{"formula": "P4N3Cl11", "sg": "R3, No. 146", "xc": "hybrid DFT (HSE06)", "calculated least direct gap [eV]": 4.28, "calculated band gap with spin-orbit coupling [eV]": 4.25}
{"formula": "MgCdZnS3", "sg": "P1, No. 1", "xc": "DFT-PBEsol", "formation energy [eV/atom]": -0.96}
{"formula": "Cu2PS3", "sg": "Imm2", "xc": "DFT (r2SCAN)", "elastic constant (C44) [GPa]": 52.5, "elastic constant (C55) [GPa]": 27.4, "elastic constant (C66) [GPa]": 26.5}
{"formula": "YGaCO", "sg": "R-3m, No. 166", "case": "keeping the YAlCO lattice", "xc": "HSE12", "lowest optical phonon at the zone centre (negative if imaginary) [cm⁻¹]": 96.17}
{"formula": "HgInCl", "sg": "I4/mmm, No. 139", "xc": "r2SCAN+rVV10", "field gradient Vzz (In) [×10²¹ V/m²]": -6.81, "field gradient's asymmetry (In)": 0.00, "quadrupole coupling size (In) [MHz]": 127, "highest NQR line (In) [MHz]": 21.2, "field gradient Vzz (Cl) [×10²¹ V/m²]": 0.24, "field gradient's asymmetry (Cl)": 0.00}
{"formula": "SrPd4Zn2Al", "sg": "R-3m, No. 166", "xc": "DFT (r2SCAN)", "absorption of a small sphere in water (400 to 700 nm) [μm²/μm³]": 31, "absorption of a small sphere in water (700 to 1350 nm) [μm²/μm³]": 4.3}
{"formula": "Ho4PdGa12 (111)", "sg": "Im-3m, No. 229", "xc": "DFT (r2SCAN)", "surface energy [J/m2]": 1.17}
{"formula": "Sn2As2Te5", "sg": "P-3m1, No. 164", "xc": "r2SCAN+rVV10", "hole mass (in the ab plane) [m_e]": 0.090, "hole mass (along c) [m_e]": 0.18}
{"formula": "Sr2CdAuZn4", "sg": "Pm, No. 6", "xc": "DFT (r2SCAN)", "density [g/cm³]": 7.021, "mean distance to the nearest neighbour [Å]": 2.773, "lattice constant a [Å]": 4.795, "lattice constant b [Å]": 6.877, "lattice constant c [Å]": 5.863, "β of the conventional cell [°]": 114.1}
{"formula": "SrHg2O2Cl2", "sg": "P21/c, No. 14", "case": "vacancy on the Cl sublattice, Wyckoff 4e, x = 0.46, y = 0.6, z = 0.11", "xc": "DD-RSH-CAM", "remark": "further charges may be stable", "transition level above valence band (+1/-1) [eV]": 3.83, "transition level below conduction band (+1/-1) [eV]": 0.45}
{"formula": "Cu2In2SiS6", "sg": "C2, No. 5", "xc": "DFT (r2SCAN)", "density [g/cm³]": 4.07, "energy above competing phases [meV/atom]": 10, "cohesive energy [eV/atom]": 3.85, "experimental value": "Cu2In2SiS6 (monoclinic): density 4.2342 g/cm³ (X-ray density)"}
{"formula": "Tb3GaO6", "sg": "Cmc21, No. 36", "case": "300 K", "xc": "DFT (r2SCAN)", "frequency below which heat is carried (50%) [cm-1]": 53, "frequency below which heat is carried (90%) [cm-1]": 137}